We ran r2SCAN on rocksalt CaO and found that its density ρ is 3.38 g/cm³, its energy above the lowest-energy combination of other phases is -965 meV atom⁻¹ and its cohesion energy is 5.68 eV/atom. Experiment gives CaO (Fm-3m) a density of 3.3 g/cm³ (298 K) and a cohesive energy of 1062 kJ/mol (heats of formation).

When W3MoTe6Se2 (P-6m2) (at 300 K) is calculated with r²SCAN+rVV10, the lattice thermal conductivity κ_L is 22 W/mK, the monoisotopic lattice thermal conductivity is 23 W/mK, the phonon thermal conductivity for a grain size of 100 nm is 9.7 W/mK, the lattice thermal diffusivity is 14 mm²/s, the isochoric volumetric heat capacity is 1.61 MJ/(m³ K) and the heat-capacity-weighted relative anharmonic linewidth (% of phonon frequency) is 0.33.